Computed values

hexagonal rubidium cadmium bromide in P6<sub>3</sub>/mmc / DFT-PBEsol / volume of the conventional unit cell (Z = 2): 327.0 Å³
GaSiO3 in P21 / DFT-r2SCAN / unit cell volume (20 atoms): 298.0 Å³